Simulation summary

Task: estimate the DFT-LDA result for PtSiP2 (space group P-4m2).
Answer: unit cell volume (4 atoms) 71.23 Å³ and volume per atom 17.81 Å³

Q: What does DFT-LDA give for AgRhHf4 (space group P4/mmm, tetragonal)?
A: The unit cell volume is 111.1 Å³ and the number of atoms in the cell is 6.

Q: What does r2SCAN+rVV10 give for orthorhombic Ta2NiSe5?
A: The unit cell volume (Z = 4) is 708.2 Å³ and the volume per atom is 22.13 Å³.

Task: estimate the GGA-PBEsol result for PbSnTa2S4 (space group P-6m2, hexagonal).
Answer: unit cell volume 333.2 Å³, number of formula units Z 2 and volume per atom 20.83 Å³

Task: estimate the HSE12s result for SrPdGa4 (space group Cmcm).
Answer: unit cell volume (24 atoms) 475.2 Å³

Task: estimate the DFT-LDA result for TiHfSiGe (space group Pm, monoclinic).
Answer: unit cell volume 126.8 Å³ and number of formula units Z 2

Q: What does PET-OMAD-S (machine-learned potential) give for AlCuW2 (space group Pmmm, orthorhombic)?
A: The unit cell volume (Z = 1) is 57.70 Å³.

Q: What does r2SCAN+rVV10 give for SiBr2 (space group Cmcm, orthorhombic)?
A: The unit cell volume is 393.2 Å³ and the number of formula units Z is 4.

Task: estimate the GGA-PBE result for K2CaC2O6 (space group R-3m, rhombohedral).
Answer: unit cell volume (hexagonal axes) 476.2 Å³ and number of atoms in the cell 33

Task: estimate the AM05 result for wurtzite MgTe.
Answer: unit cell volume 135.4 Å³, number of atoms in the cell 4 and volume per atom 33.85 Å³

Task: estimate the GGA-PBE result for PbSnBa2O6 (space group I4/mmm, tetragonal).
Answer: unit cell volume 310.6 Å³ and number of atoms in the cell 20

Task: estimate the DFT-LDA result for AlCuAuHf (space group F-43m, cubic).
Answer: unit cell volume 251.8 Å³ and number of atoms in the cell 16

Q: What does GGA-PBEsol give for ZrGe2 (space group Fddd)?
A: The unit cell volume (Z = 8) is 422.7 Å³ and the volume per atom is 17.61 Å³.

Task: estimate the r²SCAN result for Zn2Cu6Os6Ru3NiH2 (space group P3m1, trigonal).
Answer: unit cell volume 241.2 Å³, number of formula units Z 1 and volume per atom 12.06 Å³

Q: What does r2SCAN0 give for ZrI3 (space group Pmmn, orthorhombic)?
A: The unit cell volume is 666.2 Å³, the number of formula units Z is 4 and the volume per atom is 41.64 Å³.

Q: What does r²SCAN give for ScTmO3 (space group R32, rhombohedral)?
A: The unit cell volume (hexagonal axes) is 380.1 Å³ and the number of formula units Z is 6.

Task: estimate the MACE-MPA-0 (machine-learned potential) result for FeNi (space group C2/m, monoclinic).
Answer: unit cell volume (Z = 4) 91.44 Å³

Q: What does mBEEF give for AlCuNi2 (space group Pmmn, orthorhombic)?
A: The unit cell volume is 89.08 Å³ and the number of atoms in the cell is 8.

Q: What does r²SCAN give for Cd4Cs5As2Te2I3 (space group P4/mmm, tetragonal)?
A: The unit cell volume (Z = 1) is 624.3 Å³ and the volume per atom is 39.02 Å³.

Task: estimate the r²SCAN result for MoW2Nb3 (space group P2/m, monoclinic).
Answer: unit cell volume 100.6 Å³ and number of formula units Z 1

Task: estimate the GGA-PBEsol result for BiHfSr2O6 (space group C2/m, monoclinic).
Answer: unit cell volume 289.9 Å³ and number of atoms in the cell 20

Task: estimate the r²SCAN result for Al2Pt2Co (space group Imm2, orthorhombic).
Answer: unit cell volume 137.4 Å³ and number of formula units Z 2

Q: What does PET-MAD-S 1.6 (machine-learned potential) give for Lu4SiGeS2 (space group Cmmm, orthorhombic)?
A: The unit cell volume is 340.8 Å³ and the number of formula units Z is 2.

Task: estimate the r²SCAN result for HoRh2 (space group Fd-3m).
Answer: unit cell volume 415.9 Å³ and number of formula units Z 8

Q: What does r²SCAN give for MnP-type NiGe?
A: The unit cell volume (8 atoms) is 106.3 Å³.

Q: What does GGA-PBE give for ZrGe2SiO8 (space group Cmmm, orthorhombic)?
A: The unit cell volume is 243.4 Å³ and the number of atoms in the cell is 24.

Task: estimate the GGA-PBEsol result for FeMoTi6 (space group Pm-3, cubic).
Answer: unit cell volume (Z = 1) 120.7 Å³

Task: estimate the r2SCAN+D3(BJ) result for Ga2TeSe (space group P3m1).
Answer: unit cell volume 437.3 Å³ and number of formula units Z 4

Task: estimate the GGA-PBEsol result for NbTaLi2O6 (space group R-3, rhombohedral).
Answer: unit cell volume (hexagonal axes) 315.6 Å³ and number of formula units Z 3

Task: estimate the r²SCAN result for Ti36GaO18 (space group P3m1, trigonal).
Answer: unit cell volume 674.3 Å³ and number of formula units Z 1

Q: What does PET-OMat-S+D3(BJ) (machine-learned potential) give for Al3Ga2P5 (space group R3m, rhombohedral)?
A: The unit cell volume (hexagonal axes) is 606.7 Å³ and the number of formula units Z is 3.

Task: estimate the r2SCAN+rVV10 result for MoFeTe2 (space group P3m1, trigonal).
Answer: unit cell volume 92.88 Å³, number of formula units Z 1 and volume per atom 23.22 Å³